{"formula": "In3AlP2Sb2", "sg": "Amm2", "case": "+1% uniaxial strain along [100]", "xc": "DFT-r2SCAN", "lattice constant a [Å]": 4.389, "lattice constant b [Å]": 8.614, "lattice constant c [Å]": 12.21, "density [g/cm³]": 4.869, "mean distance to the nearest neighbour [Å]": 2.576, "shortest distance from P to its first shell of neighbours [Å]": 2.440}
{"formula": "SrCaCdAsSb", "sg": "Cmc21", "xc": "r2SCAN+D4", "calculated smallest direct gap [eV]": 0.945}
{"formula": "BaPdO2", "sg": "Cmcm", "xc": "DFT-r2SCAN", "energy above hull [meV/atom]": 31, "cohesive energy [eV/atom]": 4.75, "density [g/cm³]": 6.49}
{"formula": "YNiGa2Al4", "sg": "P4/mmm", "xc": "DFT-r2SCAN", "wavelength (dip in reflectance) [nm]": 650, "reflectance (dip in reflectance) [%]": 52}
{"formula": "AgAuAl2O4", "sg": "P-6m2", "case": "+2% uniaxial strain along [0001]", "xc": "r2SCAN+D3(BJ)", "volume [Å³/atom]": 11.1}
{"formula": "Cs4SiBr3", "sg": "I-43m", "case": "compare: mixture", "xc": "BEEF-vdW", "formation energy in BEEF-vdW [eV per atom]": -1.406, "spread of the formation energy over BEEF-vdW's ensemble [eV per atom]": 0.120, "spread of the energy above the mixture of its competing phases [meV per atom]": 23, "share of the ensemble in which it lies below the mixture of its competing phases [%]": 29}
{"formula": "MgTl2MnF6", "sg": "Fm-3m", "case": "S_F, 1 in 18", "xc": "PBEsol+DMFT", "largest lasting moment of a d shell in the paramagnet [μB]": 4.913, "largest instantaneous moment of a d shell [μB]": 4.922}
{"formula": "Y6As3P2S", "sg": "C2/m", "xc": "DFT-r2SCAN", "reflectance (450 nm) [%]": 33, "reflectance (550 nm) [%]": 34, "reflectance (633 nm) [%]": 33, "reflectance (650 nm) [%]": 33}
{"formula": "a-SiN1.333", "case": "Tl_Si, mean over sites", "xc": "DFT-HSE06", "remark": "this method failed its lab check in oxides; a learned potential made the glass", "transition level above valence band (-1/-2) [eV]": 3.31, "transition level below conduction band (-1/-2) [eV]": 0.90, "transition level above valence band (-2/-3) [eV]": 2.84, "transition level below conduction band (-2/-3) [eV]": 1.37, "transition level above valence band (-1/-3) [eV]": 3.08, "transition level below conduction band (-1/-3) [eV]": 1.13}
{"formula": "Y2ScPd3", "sg": "Cmcm", "xc": "DFT-r2SCAN", "bulk modulus [GPa]": 94}
{"formula": "RhSbO4", "sg": "I41md", "case": "H_i⁰, 24-atom cell", "xc": "DFT-PBEsol", "density of states within about 0.4 eV of the Fermi level [states/eV per atom]": 0.232}
{"formula": "KHoSiS4", "sg": "P21", "xc": "DFT-HSE06", "remark": "4f levels left out", "calculated band gap [eV]": 3.90}